DFT results

crystal, space group, case, theory, remark, result
zincochromite (zinc chromite), -, -, HSE06, -, maximum absolute local magnetic moment on Cr (atomic-sphere integration) 2.46 Bohr magnetons
orthorhombic Rh5FeTi2, "Pbam, No. 55", -, r²SCAN, -, DOS at the Fermi level 0.62 per eV per atom
rhombohedral ordered MgSe0.5S0.5, "R-3m, No. 166", electrons, r2SCAN+SOC, -, maximum S²σ/τ at room temperature 7.4 ×10¹⁰ W/(m K² s); maximum S²σ/τ at 600 K 21 ×10¹⁰ W/(m K² s); maximum S²σ/τ at 900 K 37 ×10¹⁰ W/(m K² s)
Ce2NbReN6, P21/c, -, r²SCAN, -, unscreened Drude plasma energy 2.62 eV; lowest bare plasma energy over all polarisations 2.36 eV; lowest-energy plasmon 13.90 eV; fraction of incident sunlight absorbed by an opaque specimen 55 %; visible light transmittance of a 10 nm film 30 %; hyperbolic bandwidth 0.00 eV
orthorhombic LiCs2AsS4, "Cmc21, No. 36", -, r2SCAN+rVV10, -, energy above the convex hull 20 meV atom⁻¹; E_coh 3.38 eV per atom; D_calc 3.35 g/cc
"amorphous O-Zn-Sn (20 at.% Zn and 20 at.% Sn, balance O)", -, titanium on the tin site, HSE06, this method failed its lab check; a learned potential made the glass; only 2 of 6 sites gave a value, "CTL standard deviation across sites, (0/-1), relative to E_VBM 0.06 eV"
Sr3RuFe2O9, P-3m1, -, r²SCAN, -, net spin moment 0.8 μ_B/atom
triclinic C16H16CuN2O5, "P-1, No. 2", -, r2SCAN+rVV10, -, elastic tensor component C11 19.1 GPa; elastic tensor component C12 11.0 GPa; elastic tensor component C13 7.8 GPa; elastic tensor component C22 27.4 GPa; elastic tensor component C23 16.1 GPa; elastic tensor component C33 32.8 GPa
K2Li2SnTe4, Fmm2, "+3.6% biaxial strain in the (001) plane, other dimensions held", PBEsol, -, ΔE vs. the undeformed cell 10.39 meV atom⁻¹; average in-plane stress (tensile positive) 1.383 GPa
monoclinic gallium oxide, -, hafnium on the gallium site next to carbon on the oxygen site, PBE0, C_O–Hf_Ga(+5) may not be converged; the host may rearrange around C_O–Hf_Ga(+3); the host may rearrange around C_O–Hf_Ga(+5), (+5/+3) level relative to the valence band maximum 2.26 eV
Ti3TaN4, Pm-3m, -, r²SCAN, -, reflectivity (450 nm) 56 %; reflectivity (550 nm) 82 %; reflectivity (633 nm) 91 %; reflectivity (650 nm) 92 %
tetragonal VCu2NaS4, "P-42m, No. 111", under uniaxial strain of +1.2% in the [110] direction, PBEsol, doubtful, direction-averaged hole mass mh (harmonic mean) 0.798 mₑ
rhombohedral V2Ba3S8, "R-3m, No. 166", holes, HSE06+SOC, -, maximum S²σ/τ at room temperature 13 ×10¹⁰ W/(m K² s); maximum S²σ/τ at 600 K 34 ×10¹⁰ W/(m K² s); maximum S²σ/τ at 900 K 49 ×10¹⁰ W/(m K² s)
monoclinic VBiSbO6, "C2/c, No. 15", -, r2SCAN+U, -, B0 147 GPa
Cu2WS4(001) (I-42m) grown on BP(110) (F-43m), -, -, r2SCAN+rVV10 with HSE06 band edges, -, valence band lineup (Cu2WS4 measured from BP) -0.819 eV; conduction band lineup (Cu2WS4 measured from BP) -0.467 eV
NbSiAs, P4/nmm, -, r²SCAN, -, "unscreened plasma frequency 2.1 eV; vF,rms 0.44 ×10⁶ m/s; N_↑(EF) + N_↓(EF) 0.15 per eV per atom; λep 0.16; transport EPC parameter 0.18; phonon energy at 50% of the integrated transport EPC strength λtr 20 meV"